Calculated properties

[G0W0 from HSE06] LiCu₃MnTeO₆ (C2), start: HSE06: band gap by G0W0 from HSE06 = 2.59 eV, least direct gap within one spin by G0W0 from HSE06 = 2.59 eV, splitting of the conduction edge between the spins by G0W0 from HSE06 = 0.00 eV, splitting of the valence edge between the spins by G0W0 from HSE06 = 0.00 eV
[G0W0 from HSE06] PbNiO₃ (R3̄), start: HSE06: band gap by G0W0 from HSE06 = 1.61 eV, least direct gap within one spin by G0W0 from HSE06 = 1.61 eV, splitting of the conduction edge between the spins by G0W0 from HSE06 = 0.00 eV, splitting of the valence edge between the spins by G0W0 from HSE06 = 0.00 eV
[G0W0 from HSE06] Mg2MnWO6 (R3), start: HSE06: band gap by G0W0 from HSE06 = 3.90 eV, least direct gap within one spin by G0W0 from HSE06 = 3.95 eV, splitting of the conduction edge between the spins by G0W0 from HSE06 = 0.00 eV, splitting of the valence edge between the spins by G0W0 from HSE06 = 0.00 eV